{"compound": "rhombohedral CoFe₂TcO₆", "space_group": "R3, rhombohedral", "method": "r2SCAN+U", "total magnetic moment per formula unit [μB]": 0.00}
{"compound": "rhombohedral K₂Ni₃ZrF₁₂", "space_group": "R3̄m, rhombohedral", "method": "PBE+U", "remark": "another spin order may be lower", "magnetic moment [μB/formula unit]": 2.00}